First-principles data

Calculations on ZnInF3 (Cmcm) with r2SCAN+rVV10 yield a V$_{zz}$ at the Zn nucleus of 1.99 ×10²¹ V/m², an EFG asymmetry parameter η at the Zn site of 0.15, a Zn NQCC (absolute value) of 5.88 MHz, a highest ν$_{NQR}$(Zn) of 1.75 MHz, a V$_{zz}$ at the In nucleus of -12.8 ×10²¹ V/m² and an EFG asymmetry parameter η at the In site of 0.07.
Calculations on PaMn$_2$Tl$_3$Te$_6$ (C2/m) with r2SCAN+rVV10 yield a V$_{zz}$ at the Mn nucleus of 0.176 ×10²¹ V/m², an EFG asymmetry parameter η at the Mn site of 0.20, a Mn NQCC (absolute value) of 1.40 MHz and a highest ν$_{NQR}$(Mn) of 0.418 MHz.
With r²SCAN, we obtain for Pd$_2$AgLiF$_6$ (R3) a V$_{zz}$ at the Li nucleus of 0.071 ×10²¹ V/m², an EFG asymmetry parameter η at the Li site of 0.00, a Li NQCC (absolute value) of 0.069 MHz, a highest ν$_{NQR}$(Li) of 0.034 MHz, a V$_{zz}$ at the Ag nucleus of 6.63 ×10²¹ V/m² and an EFG asymmetry parameter η at the Ag site of 0.00.
With r²SCAN, we obtain for KBC$_4$O$_8$ (Cmcm) a V$_{zz}$ at the K nucleus of 2.38 ×10²¹ V/m², an EFG asymmetry parameter η at the K site of 0.70, a K NQCC (absolute value) of 3.47 MHz, a highest ν$_{NQR}$(K) of 1.87 MHz, a V$_{zz}$ at the B nucleus of -0.49 ×10²¹ V/m² and an EFG asymmetry parameter η at the B site of 0.24.
With r²SCAN, we obtain for KAg$_2$Se$_2$O$_6$ (P$\bar{1}$) a V$_{zz}$ at the K nucleus of -3.09 ×10²¹ V/m², an EFG asymmetry parameter η at the K site of 0.93, a K NQCC (absolute value) of 4.51 MHz, a highest ν$_{NQR}$(K) of 2.56 MHz, a V$_{zz}$ at the Ag nucleus of -3.86 ×10²¹ V/m² and an EFG asymmetry parameter η at the Ag site of 0.64.
With r²SCAN, we obtain for Ag$_2$Ca$_4$Sr (P2$_1$/m) a V$_{zz}$ at the Sr nucleus of 1.79 ×10²¹ V/m², an EFG asymmetry parameter η at the Sr site of 0.95, a Sr NQCC (absolute value) of 13.2 MHz and a highest ν$_{NQR}$(Sr) of 2.04 MHz.
Calculations on Ca$_2$C$_2$At (C2/c) with r²SCAN yield a V$_{zz}$ at the At nucleus of 25.3 ×10²¹ V/m² and an EFG asymmetry parameter η at the At site of 0.20.
With r²SCAN, we obtain for Zn$_2$Ho (Imma) a V$_{zz}$ at the Zn nucleus of 5.07 ×10²¹ V/m², an EFG asymmetry parameter η at the Zn site of 0.02, a Zn NQCC (absolute value) of 15.0 MHz and a highest ν$_{NQR}$(Zn) of 4.49 MHz.